Compound  Space group  System  Theory  Remark  Result
PaSc3Rb3S8  R-3m, no. 166  -  r²SCAN+rVV10  -  heat of formation -2.00 eV/atom
Hf2NiRuSb2  I-42d  at 600 K  r²SCAN  -  phononic part of the thermal conductivity 5.7 W/mK; lattice thermal conductivity κ_pure of isotopically pure material 5.7 W/mK; lattice thermal conductivity of a polycrystal with 100 nm grains 3.9 W/mK; thermal diffusivity due to phonons 2.7 mm²/s; constant-volume heat capacity 2.08 MJ/(m³ K); heat-capacity-weighted anharmonic phonon linewidth as a percentage of frequency 1.2
InNi4La2P3  P-4m2, no. 115  -  r²SCAN  -  absorption cross section per particle volume (C_abs/V) for a small sphere immersed in water, 400 to 700 nm 16 μm²/μm³; absorption cross section per particle volume (C_abs/V) for a small sphere immersed in water, 700 to 1350 nm 8.2 μm²/μm³
Sc2HfNi4Ge2Si2  Immm  -  r²SCAN  -  bulk resistivity times mean free path along the axis where the product is largest 27.6 ×10⁻¹⁶ Ω m²
In5Zn3Sr2  Ibam, no. 72  -  r²SCAN  -  mean Sr Bader volume 21.0 Å³; mean Zn Bader volume 21.7 Å³; mean In Bader volume 28.2 Å³
Ni5Pd  Cmmm, no. 65  -  DFT-LDA  -  net magnetization 0.57 μ_B/atom
In3Sn4  I4/mmm  -  r²SCAN  -  real part of the dielectric function at 633 nm -42; absorptive part ε2 of the complex permittivity for 633 nm light 24
AsNiO3  Pnma, no. 62  -  PBEsol+DMFT  not the ground state  maximum PM-phase persistent d-shell moment 1.807 μB; largest equal-time local magnetic moment of any d shell 1.868 μB
Bi2Ba4O  I4mm, no. 107  negative charge carriers (e⁻)  r²SCAN + spin-orbit coupling  The undoped crystal's own electrons and holes change the coefficient by 10 μV/K or more up to 10¹⁸ per cm³ at 600 K and up to 10¹⁹ at 900 K, and the second set's often at heavier doping and lower temperature too. Those values hang on the gap, and on giving electrons and holes the same relaxation time. r2SCAN usually makes a gap too narrow. HSE06 gives these bands a gap of 0.49 eV  Seebeck coefficient at 900 K and a carrier concentration of 1e+18 cm⁻³ -30 μV/K; Seebeck coefficient at 900 K and a carrier concentration of 1e+19 cm⁻³ -253 μV/K; Seebeck coefficient at 900 K and a carrier concentration of 1e+20 cm⁻³ -165 μV/K; Seebeck coefficient at 900 K and a carrier concentration of 1e+21 cm⁻³ -97 μV/K
Ga3Ni4MgLa2  P-4m2, no. 115  -  r²SCAN  -  mean La Bader volume 21.8 Å³; mean Mg Bader volume 6.6 Å³; mean Ni Bader volume 18.5 Å³; mean Ga Bader volume 18.0 Å³
Bi2InPa  P4/mmm, no. 123  -  r²SCAN+rVV10  -  nearest-neighbour In–Bi distance 3.29 angstrom; nearest-neighbour Pa–Bi distance 3.29 angstrom
Al2CaO4  P21, no. 4  -  HSE  -  calculated energy band gap 6.01 eV
Mn2YBaO5  P4/nmm, no. 129  -  r²SCAN+U  -  √⟨u_c²⟩ of Ba at 298 K 0.099 angstrom; rms thermal displacement of Ba atoms normal to the c axis at 298 K 0.081 angstrom; √⟨u_c²⟩ of Y at 298 K 0.072 angstrom; rms thermal displacement of Y atoms normal to the c axis at 298 K 0.067 angstrom; √⟨u_c²⟩ of Mn at 298 K 0.071 angstrom; rms thermal displacement of Mn atoms normal to the c axis at 298 K 0.059 angstrom
IrMn2Si  F-43m, no. 216  -  r²SCAN  -  volume 13.2 Å³/atom
C2H4O2N2  P21/c, no. 14  -  r²SCAN+rVV10  -  C44 29.2 GPa; C55 15.7 GPa; C66 11.4 GPa; C15 3.6 GPa; C25 4.2 GPa; C35 25.3 GPa
ZrBe  Cmcm  -  r²SCAN  -  C11 149 GPa; C12 72.7 GPa; C13 87.5 GPa; C22 183 GPa; C23 68.1 GPa; C33 192 GPa